Calculated properties

r2SCAN+SOC predicts that free carriers (electrons) in BaSrMgAsP in Cmc21 has a thermoelectric power (TEP) at 300 K with doping of 1e+18 per cubic centimetre of -404 μV K⁻¹, a thermoelectric power (TEP) at 300 K with doping of 1e+19 per cubic centimetre of -213 μV K⁻¹, a thermoelectric power (TEP) at 300 K with doping of 1e+20 per cubic centimetre of -70 μV K⁻¹ and a thermoelectric power (TEP) at 300 K with doping of 1e+21 per cubic centimetre of -31 μV K⁻¹.

r2SCAN+rVV10 predicts that La5HgTe4 in I4/m has an elongation of the Wulff shape of 1.03, an equilibrium crystal shape (ECS) flatness of 1, a mean surface energy of the equilibrium morphology of 0.67 J m-2, a nanoparticle formation energy (size 5 nm) of -1.397 eV/atom, a sphericity of the equilibrium crystal shape of 0.83 and an A({001})/A_total from the Wulff construction of 33.8 %.

r²SCAN predicts that Hf3CuAu2Al3 in P-62m has a principal EFG component Vzz at the Hf site of -16.0 ×10²¹ V/m², a ηQ(Hf) of 0.90, a Hf quadrupolar coupling constant CQ (absolute value) of 1304 MHz, a highest Hf NQR frequency of 255 MHz and a ηQ(Cu) of 0.00.

r2SCAN+rVV10 predicts that FrYSe2 in R-3m has an in-plane (ab) electron effective mass of 0.43 mₑ and an electron effective mass along [001] of 0.55 mₑ.

r²SCAN predicts that V5Fe2 in C2/m has a mean Bader effective charge QB of V of 0.39 e and a mean Bader effective charge QB of Fe of -0.98 e.

r2SCAN+rVV10 with HSE06 band edges predicts that C on Sb's site in Ga4AlSb5 in R3m (site 3a at 0 0 0.85, in the growth that favours it most) has a formation energy with the Fermi level at midgap of 2.14 eV.

r2SCAN+U gives CeYAl2O6 in Imm2 a local magnetic moment on Ce of 0.93 Bohr magnetons.

GGA-PBEsol predicts that RbLiGeF6 in P312 (in the unit cell of CsLiGeF6) has a frequency of the lowest Γ-point optical mode (negative values denote imaginary frequencies) of 50.08 1/cm, a mean clamped-ion dielectric constant of 1.874, a long-wavelength index of refraction (isotropic average) of 1.369 and a birefringence (ne − no) of -0.005.